MEAM (force field) gives tetragonal Co8 Ti1 (space group I4/mmm, tetragonal) a cell volume V of 203.9 Å³ and a number of atoms in the cell of 18.

r²SCAN predicts that tetragonal Ga5 Mo2 (space group P4/mbm, tetragonal) has a cell volume V of 221.9 Å³, a number of formula units Z of 2 and a volume per atom of 15.85 Å³.

PBE+rVV10L predicts that tetragonal Br2 N2 Sr2 Ti1 (space group I4/mmm, tetragonal) has a cell volume V of 282.0 Å³ and a number of atoms in the cell of 14.

r²SCAN predicts that orthorhombic Bi1 Nb1 O4 (space group C222₁, orthorhombic) has a cell volume V (24 atoms) of 432.5 Å³ and a volume per atom of 18.02 Å³.

r2SCAN+rVV10 gives Tl3La3HfSe8 (space group R-3m) a cell volume V (hexagonal axes, Z = 3) of 1450 Å³ and a volume per atom of 32.22 Å³.

GGA-PBEsol predicts that tetragonal Ge1 Zr2 (space group I4/mcm, tetragonal) has a cell volume V (12 atoms) of 233.2 Å³ and a volume per atom of 19.43 Å³.

GGA-PBEsol predicts that monoclinic Ag2 S3 Si1 (space group C2/c, monoclinic) has a cell volume V of 498.9 Å³, a number of atoms in the cell of 24 and a volume per atom of 20.79 Å³.

HISS gives orthorhombic Al3 In1 P4 (space group Pmm2, orthorhombic) a cell volume V of 171.3 Å³ and a number of formula units Z of 1.